compound & space group & theory & remark & result \\
\hline
CsCl-type CuZr & - & PBEsol & - & conventional cell volume 33.45 Å³; number of atoms in the cell 2 \\
orthorhombic GePd$_2$Si & Pmn2$_1$, orthorhombic & PBEsol & - & volume of the conventional unit cell 121.6 Å³; number of formula units Z 2 \\
CsKIn2F6 & R3 & r²SCAN & - & conventional cell volume (hexagonal axes) 590.3 Å³; number of formula units Z 3 \\
PbAg4Sb2 & R-3m & r²SCAN & - & cell volume V (hexagonal axes) 485.2 Å³; number of atoms in the cell 21 \\
monoclinic Cd$_{16}$CrMg$_8$Se$_{32}$Zn$_7$ & C2, monoclinic & r²SCAN+rVV10 & - & conventional cell volume (128 atoms) 3359 Å³ \\
triclinic GaMoNbO$_7$ & P$\bar{1}$, triclinic & r²SCAN+rVV10 & - & unit cell volume (20 atoms) 222.4 Å³; volume per atom 11.12 Å³ \\
orthorhombic Cu$_2$NiW & Pmm2, orthorhombic & r²SCAN & - & unit-cell volume (Z = 20) 989.6 Å³ \\
Pt2Cu3Al2 & R3m & EAM (force field) & doubtful: it relaxed to a cell whose proportions differ from the given one's by over 8% & cell volume V (hexagonal axes, Z = 3) 288.2 Å³ \\
monoclinic Mg$_6$NbPb$_3$Ti$_2$ & C2/m, monoclinic & r²SCAN+rVV10 & - & volume of the unit cell 486.4 Å³; number of formula units Z 2; volume per atom 20.27 Å³ \\
cubic AgOSc$_3$ & Pm$\bar{3}$m, cubic & r²SCAN & - & unit cell volume 84.50 Å³; number of formula units Z 1 \\
alpha-Bi$_2$Mg$_3$ & - & PBEsol & - & unit cell volume 140.8 Å³; number of atoms in the cell 5; volume per atom 28.15 Å³ \\
orthorhombic Ag$_5$Se$_4$Sr & Immm, orthorhombic & r²SCAN & - & volume of the unit cell 483.1 Å³; number of formula units Z 2 \\